DFT results

According to DFT (r2SCAN), monoclinic W₃Y₂Rb₂O₁₃ (space group C2/c, No. 15) has a density of 4.51 g/cm3, an energy relative to competing phases of 117 meV per atom and an E_coh of 6.24 eV per atom.